Simulation summary

In0.3125Al0.375Ga0.3125As/In0.25Ga0.75As0.8125P0.1875, pseudomorphic on GaAs(001); HSE06 + SOC; conduction band discontinuity ΔEc (positive if higher in the second layer): -0.191 eV; valence band discontinuity ΔEv (positive if higher in the first layer): -0.0891 eV; computed bandgap of the first layer: 1.45 eV; computed bandgap of the second layer: 1.17 eV
ZnCdSe (Zn content 37.5%)/MgSe, pseudomorphic on InP(001); HSE06 + SOC; conduction band discontinuity ΔEc (positive if higher in the second layer): 1.043 eV; valence band discontinuity ΔEv (positive if higher in the first layer): 0.863 eV; computed bandgap of the first layer: 1.618 eV; computed bandgap of the second layer: 3.524 eV
InAlP (In content 12.5%)/AlAsP (P content 68.75%), pseudomorphic on GaP(001); HSE06 + SOC; conduction band discontinuity ΔEc (positive if higher in the second layer): -0.027 eV; valence band discontinuity ΔEv (positive if higher in the first layer): -0.124 eV; computed bandgap of the first layer: 2.093 eV; computed bandgap of the second layer: 1.942 eV
GaAsSb (Sb content 50%)/InAlAs (In content 25%), pseudomorphic on In0.06Ga0.94As(001); HSE06 + SOC; conduction band discontinuity ΔEc (positive if higher in the second layer): 0.00950 eV; valence band discontinuity ΔEv (positive if higher in the first layer): 0.963 eV; computed bandgap of the first layer: 0.859 eV; computed bandgap of the second layer: 1.83 eV
In0.0625Ga0.9375Sb/AlSb on InAs(001); HSE06 + SOC; conduction band discontinuity ΔEc (positive if higher in the second layer): 0.436 eV; valence band discontinuity ΔEv (positive if higher in the first layer): 0.467 eV; computed bandgap of the first layer: 0.516 eV; computed bandgap of the second layer: 1.419 eV
InGaAs (In content 50%)/In0.6875Al0.3125As0.5P0.5, pseudomorphic on InP(001); HSE06 + SOC; conduction band discontinuity ΔEc (positive if higher in the second layer): 0.471 eV; valence band discontinuity ΔEv (positive if higher in the first layer): 0.330 eV; computed bandgap of the first layer: 0.652 eV; computed bandgap of the second layer: 1.453 eV
β-(Al0.125Ga0.875)2O3/β-(Al0.625Ga0.375)2O3, pseudomorphic on β-AlGaO3(−201); a dielectric-dependent hybrid + SOC; conduction band discontinuity ΔEc (positive if higher in the second layer): 0.904 eV; computed bandgap of the first layer: 5.46 eV; computed bandgap of the second layer: 6.65 eV
In0.1875Al0.125Ga0.6875As/In0.1875Al0.5Ga0.3125As0.8125Sb0.1875 on GaAs(001); HSE06 + SOC; conduction band discontinuity ΔEc (positive if higher in the second layer): 0.341 eV; valence band discontinuity ΔEv (positive if higher in the first layer): -0.0902 eV; computed bandgap of the first layer: 1.23 eV; computed bandgap of the second layer: 1.48 eV
AlGaAs (Al content 81.25%)/In0.0625Ga0.9375As0.0625P0.9375, pseudomorphic on GaAs(001); HSE06 + SOC; conduction band discontinuity ΔEc (positive if higher in the second layer): -0.098 eV; valence band discontinuity ΔEv (positive if higher in the first layer): -0.181 eV; computed bandgap of the first layer: 1.967 eV; computed bandgap of the second layer: 1.688 eV
AlGaAs (Al content 62.5%)/InAlP (In content 31.25%), pseudomorphic on Al0.625Ga0.375As(001); HSE06 + SOC; conduction band discontinuity ΔEc (positive if higher in the second layer): -0.347 eV; valence band discontinuity ΔEv (positive if higher in the first layer): 0.448 eV; computed bandgap of the first layer: 1.969 eV; computed bandgap of the second layer: 2.070 eV
In0.125Al0.3125Ga0.5625As/AlAs, pseudomorphic on GaAs(001); HSE06 + SOC; conduction band discontinuity ΔEc (positive if higher in the second layer): -0.0637 eV; valence band discontinuity ΔEv (positive if higher in the first layer): 0.465 eV; computed bandgap of the first layer: 1.57 eV; computed bandgap of the second layer: 1.97 eV
In0.1875Ga0.8125As0.5Sb0.5/Hg0.375Zn0.3125Mg0.3125S0.875Te0.125 on InP(110); HSE06 + SOC (remark: this method failed a lab check: barrier for electrons); conduction band discontinuity ΔEc (positive if higher in the second layer): -0.424 eV